First-principles data

At the r2SCAN level, C₅H₉LuN₂O₈ [C222₁, No. 20] shows a refractive index for light polarized along the a axis of 1.588, a refractive index nb (E ∥ b) of 1.625 and a n (E ∥ c) of 1.554. At the r2SCAN level, the lutetium yttrium oxide Lu₃Y₁₃O₂₄ [C2, No. 5] shows a refractive index n for polarisation along θ = 24° from z, φ = 180° from x of 1.941, a refractive index n for polarisation along θ = 66° from z, φ = 0° from x of 1.942 and a refractive index nb (E ∥ b) of 1.943. At the r2SCAN level, AlPS₄ [P4̄2c, No. 112] shows an ordinary refractive index of 2.047 and a n (E ∥ c) of 2.008. According to r2SCAN, GeAsP [P2₁, No. 4] has a refractive index n for polarisation along θ = 6° from z, φ = 0° from x of 3.316, a refractive index n for polarisation along θ = 84° from z, φ = 180° from x of 3.549 and a refractive index nb (E ∥ b) of 3.558. According to r²SCAN and r²SCAN+rVV10, Mg₃Te₂Se [Cc, No. 9] has a refractive index n for polarisation along θ = 59° from z, φ = 0° from x of 2.186, a refractive index nb (E ∥ b) of 2.187 and a refractive index n for polarisation along θ = 31° from z, φ = 180° from x of 2.189. According to r2SCAN, Bi3W2SbO12 [P1] has a refractive index n for polarisation along θ = 80° from z, φ = 108° from x of 2.335, a refractive index n for polarisation along θ = 82° from z, φ = −160° from x of 2.382 and a refractive index n for polarisation along θ = 13° from z, φ = −31° from x of 2.410. At the r2SCAN level, InAsS₃ [Cmc2₁, No. 36] shows a refractive index for light polarized along the a axis of 3.420, a refractive index nb (E ∥ b) of 2.558 and a n (E ∥ c) of 3.028. According to r2SCAN, Ca4SmO(BO3)3 [Cm] has a refractive index n for polarisation along θ = 27° from z, φ = 180° from x of 1.724, a refractive index nb (E ∥ b) of 1.750 and a refractive index n for polarisation along θ = 63° from z, φ = 0° from x of 1.758. According to r2SCAN, ordered In₀.₂₅Ga₀.₇₅N [Cm, No. 8] has a refractive index nb (E ∥ b) of 2.436, a refractive index n for polarisation along θ = 38° from z, φ = 180° from x of 2.443 and a refractive index n for polarisation along θ = 52° from z, φ = 0° from x of 2.484. According to r²SCAN and r²SCAN+rVV10, the silver zinc gallium telluride AgZn₂GaTe₄ [I4̄2m, No. 121] has an ordinary refractive index of 2.963 and a n (E ∥ c) of 2.964. At the r2SCAN level, Ca2AsPO7 [Cm] shows a n (E ∥ c) of 1.648, a refractive index nb (E ∥ b) of 1.656 and a refractive index n for polarisation along θ = 79° from z, φ = 0° from x of 1.685. At the r2SCAN level, the lithium niobium oxide LiNb₃O₈ [Cm, No. 8] shows a refractive index n for polarisation along θ = 88° from z, φ = 0° from x of 2.031, a refractive index n for polarisation along θ = 2° from z, φ = 180° from x of 2.155 and a refractive index nb (E ∥ b) of 2.188. At the r2SCAN level, the bismuth gallium oxide BiGaO₃ [Cm, No. 8] shows a refractive index n for polarisation along θ = 13° from z, φ = 180° from x of 2.109, a refractive index n for polarisation along θ = 77° from z, φ = 0° from x of 2.320 and a refractive index nb (E ∥ b) of 2.322. According to r2SCAN, the copper indium aluminum sulfide Cu₂InAlS₄ [I4̄, No. 82] has an ordinary refractive index of 2.634 and a n (E ∥ c) of 2.621. At the r2SCAN level, HfTiS6 [Pm] shows a n (E ∥ z) of 2.415, a refractive index for light polarized along the a axis of 2.915 and a refractive index nb (E ∥ b) of 3.177. At the r2SCAN level, Hf₂(AsO₄)₂(SO₄) [Cc, No. 9] shows a refractive index n for polarisation along θ = 16° from z, φ = 0° from x of 1.650, a refractive index nb (E ∥ b) of 1.677 and a refractive index n for polarisation along θ = 74° from z, φ = 180° from x of 1.677.